Calculated properties

At the r2SCAN + SOC level, La2MnN3 (space group Immm) shows an orbital moments (spins along [1 −0.02 0], Mn) of -0.010 μB.
At the r2SCAN + SOC level, CrSnO$_{4}$ (space group C2/m) shows an orbital moments (spins along [0.40 0 1], Cr) of -0.038 μB.
According to r2SCAN + SOC, Ca$_{3}$FeN$_{3}$ (space group Cmcm) has an orbital moments (spins along c, Fe) of -0.014 μB.
At the r2SCAN + SOC level, Ni14RhCu (space group Amm2) shows an orbital moments (spins along b, Cu) of 0.003 μB and an orbital moments (spins along c, Cu) of 0.003 μB.